First-principles data

compound  space group  functional  result
AcCuPu2N4  Cmcm  DFT (r2SCAN)  unsigned on-site spin magnetic moment (Pu, w/ SOC) 3.49 μB; unsigned on-site spin magnetic moment (N, w/ SOC) 0.14 μB; net spin moment μS from a spin-orbit calculation 7.70 μB per formula unit
Nb₄W₃Cr intermetallic  No. 123  DFT (r2SCAN)  unsigned on-site spin magnetic moment (Cr, w/ SOC) 1.00 μB
LiAgPuBr₆ (lithium silver plutonium bromide)  No. 163  r2SCAN+rVV10  unsigned on-site spin magnetic moment (Pu, w/ SOC) 3.85 μB; net spin moment μS from a spin-orbit calculation 3.87 μB per formula unit
BiNb₆Te₈ (bismuth niobium telluride)  No. 147  DFT (r2SCAN)  unsigned on-site spin magnetic moment (Bi, w/ SOC) 0.00 μB
YbYV2O8  I-4m2  DFT (r2SCAN)  unsigned on-site spin magnetic moment (Yb, w/ SOC) 0.88 μB
Pd₄PtAu₃ intermetallic  No. 139  DFT (r2SCAN)  unsigned on-site spin magnetic moment (Pd, w/ SOC) 0.08 μB; unsigned on-site spin magnetic moment (Pt, w/ SOC) 0.15 μB; net spin moment μS from a spin-orbit calculation 0.46 μB per formula unit
Mn₂NiPt₆ intermetallic  No. 69  DFT (r2SCAN)  unsigned on-site spin magnetic moment (Mn, w/ SOC) 3.87 μB; unsigned on-site spin magnetic moment (Ni, w/ SOC) 0.98 μB
RbScPuCl6  P-31c  r2SCAN+U  unsigned on-site spin magnetic moment (Sc, w/ SOC) 0.23 μB; unsigned on-site spin magnetic moment (Pu, w/ SOC) 5.09 μB; net spin moment μS from a spin-orbit calculation 5.86 μB per formula unit
La₆CoSn₂S₁₄ (lanthanum cobalt tin sulfide)  No. 143  DFT (r2SCAN)  unsigned on-site spin magnetic moment (Co, w/ SOC) 2.51 μB; net spin moment μS from a spin-orbit calculation 3.00 μB per formula unit
Li₂MnSbSe₄  No. 10  DFT (r2SCAN)  unsigned on-site spin magnetic moment (Mn, w/ SOC) 4.22 μB; net spin moment μS from a spin-orbit calculation 4.22 μB per formula unit
V₂Pt₉In intermetallic  No. 123  DFT (r2SCAN)  unsigned on-site spin magnetic moment (V, w/ SOC) 1.43 μB
TiMnFeSb (titanium manganese iron antimonide)  No. 216  DFT (r2SCAN)  unsigned on-site spin magnetic moment (Ti, w/ SOC) 1.09 μB; unsigned on-site spin magnetic moment (Mn, w/ SOC) 3.29 μB; unsigned on-site spin magnetic moment (Fe, w/ SOC) 2.54 μB; net spin moment μS from a spin-orbit calculation 4.31 μB per formula unit
MnTi4Te8  C2/m  r2SCAN+rVV10  unsigned on-site spin magnetic moment (Mn, w/ SOC) 4.16 μB; unsigned on-site spin magnetic moment (Ti, w/ SOC) 0.38 μB; net spin moment μS from a spin-orbit calculation 2.82 μB per formula unit
Ba₂YOsO₆ (barium yttrium osmium oxide)  No. 225  DFT (r2SCAN)  unsigned on-site spin magnetic moment (Os, w/ SOC) 1.29 μB
K₂Cu₂PuSe₄ (potassium copper plutonium selenide)  No. 12  r2SCAN+rVV10  unsigned on-site spin magnetic moment (Pu, w/ SOC) 4.13 μB
YMnW₂O₈ (yttrium manganese tungsten oxide)  No. 2  r2SCAN+U  unsigned on-site spin magnetic moment (Mn, w/ SOC) 4.14 μB